{"formula": "InGa2AlSb4", "sg": "Cm", "xc": "PET-OMAD-S (machine-learned potential)", "unit-cell volume [Å³]": 482.0, "number of formula units Z": 2}
{"formula": "AgAu", "sg": "P4/mmm", "xc": "MACE-MPA-0 (machine-learned potential)", "unit cell volume (Z = 1) [Å³]": 35.94}
{"formula": "Cr8Os", "sg": "I4/mmm", "xc": "PET-OMat-S (machine-learned potential)", "unit cell volume (Z = 2) [Å³]": 215.4}
{"formula": "Ti4MnSe8", "sg": "R-3m", "xc": "PBEsol", "unit-cell volume (hexagonal axes) [Å³]": 796.3, "number of atoms in the cell": 39}
{"formula": "CaMgO2 (calcium magnesium dioxide)", "sg": "Pmmn", "xc": "AM05", "volume of the conventional unit cell (Z = 2) [Å³]": 93.78}
{"formula": "LaRu2SiAs", "sg": "I4mm", "xc": "PET-OMAD-S (machine-learned potential)", "cell volume [Å³]": 177.8, "number of atoms in the cell": 10}
{"formula": "Li2ZnSn", "sg": "F-43m", "xc": "r²SCAN", "unit cell volume [Å³]": 270.8, "number of atoms in the cell": 16}
{"formula": "TaAl", "sg": "Cmmm", "xc": "HSE06", "unit cell volume (4 atoms) [Å³]": 66.27}